Simulation summary

HSE06 gives the (010) surface of Na2Al2Si3O10·2H2O (Fdd2) (ending in H over AlO, from the bulk band edges) a surface electron affinity of 2.14 eV. PBEsol+D3 predicts that a freestanding sheet of monoclinic Bi2Sb3GaTe9 (Cm) (1L nanosheet) (remark: doubtful) has a surface electron affinity of 4.50 eV. HSE06 predicts that a (22-1)-oriented surface of monoclinic C12H16CaK2N12O16 (C2/m) (terminated by HO (out of HON) over H (out of C2H2ON), CN (out of CHN), HO2, half a layer of K2C2, HON, H (out of CHN), C2HON (out of C2H2ON), N (out of HON) and CHON, from the bulk band edges) has a surface electron affinity of 1.22 eV. r2SCAN gives the (112) surface of Cu3Nb2O8 (P-1) (ending in O over O, from the bulk band edges) a surface electron affinity of 6.49 eV. HSEsol gives a (10-11)-oriented surface of rhombohedral MgCrO3 (R-3) (8.2 Å thick layer) a surface electron affinity of 4.14 eV. r2SCAN predicts that a (110)-oriented surface of thortveitite-type indium digermanate (terminated by 2 O over In, from the bulk band edges) has a surface electron affinity of 5.23 eV. HSE06 predicts that the (111) surface of C18H30CdN4O6S2 (P-1) (ending in 2 H over OH (out of OH2), H (out of OH2) and C, from the bulk band edges) has a surface electron affinity of 2.63 eV. r2SCAN predicts that a (10-1)-oriented surface of monoclinic SrVHTeO6 (P2_1/c) (terminated by O over O (out of VO), Sr (out of SrO), O (out of SrO), Te, V (out of VO), HO and O, from the bulk band edges) has a surface electron affinity of 2.78 eV. TM predicts that a (010)-oriented surface of orthorhombic LaTaN2O (Pbcm) (8.4 Å thick layer) has a surface electron affinity of 3.22 eV. HSE06 gives a (021)-oriented surface of orthorhombic PtSnSe (Pca2_1) (terminated by half a layer of Se over Sn, Pt, Se and Sn, from the bulk band edges) a surface electron affinity of 4.45 eV. r2SCAN gives a (100)-oriented surface of orthorhombic RbAuSe (Cmcm) (13.5 Å thick layer) a surface electron affinity of 2.32 eV. r2SCAN gives a (103)-oriented surface of orthorhombic CuSnIrS4 (Imma) (terminated by Cu over 2 S, from the bulk band edges) a surface electron affinity of 4.62 eV. r2SCAN+rVV10 gives the (101) surface of CuGa4AlTe8 (P-42m) (ending in 2 Te over 2 Ga, from the bulk band edges) a surface electron affinity of 4.64 eV. HSE06 predicts that a (11-20)-oriented surface of trigonal BaZn2Sb2 (P-3m1) (9.1 Å thick layer) has a surface electron affinity of 2.60 eV. PBEsol predicts that a (010)-oriented surface of monoclinic SrSO3 (strontium sulphite) (P2_1/m) (10.5 Å thick layer) has a surface electron affinity of 2.00 eV. HSE06 predicts that a (40-1)-oriented surface of monoclinic TiGeTe6 (C2/m) (terminated by Te over half a layer of Te, Te, half a layer of Te and Te, from the bulk band edges) has a surface electron affinity of 4.38 eV. HSE06 gives a (110)-oriented surface of tetragonal RhAsO4 (I4_1md) (terminated by 2 O over RhAs, from the bulk band edges) a surface electron affinity of 5.96 eV. r2SCAN gives a (10-14)-oriented surface of rhombohedral Ba2Re6S11 (R-3c) (terminated by S over S, Re and S, from the bulk band edges) a surface electron affinity of 2.96 eV. r2SCAN predicts that a (001)-oriented surface of monoclinic SrVN2 (P2_1/c) (terminated by Sr over N, from the bulk band edges) has a surface electron affinity of 2.16 eV. r2SCAN+D3(BJ) predicts that a freestanding sheet of monoclinic TeAsI (P2_1/m) (3-layer-thick film) has a surface electron affinity of 4.45 eV. HSE06 gives a (011)-oriented surface of triclinic K2U3O8(IO3)4 (P-1) (terminated by K over O, from the bulk band edges) a surface electron affinity of 2.31 eV. SG4 gives a (010)-oriented surface of orthorhombic Lu2S2Te (Immm) (10.4 Å thick layer) a surface electron affinity of 3.49 eV. r2SCAN predicts that a (010)-oriented surface of triclinic ordered Ga1.75Al0.25O3 (P-1) (terminated by O over Ga, O and Ga, from the bulk band edges) has a surface electron affinity of 4.62 eV. r2SCAN gives a (100)-oriented surface of monoclinic ordered Ge0.3125Si0.6875 (Cm) (terminated by Ge2Si2 over GeSi3 and GeSi3, from the bulk band edges) a surface electron affinity of 4.16 eV.